Computed values

Formula & Symmetry & Functional & Magnetic moment [μB per formula unit] \\
\hline
CaIn2O2 & P-3m1 & r²SCAN & 0.00 \\
YFeNi & Imma & r²SCAN & 2.34 \\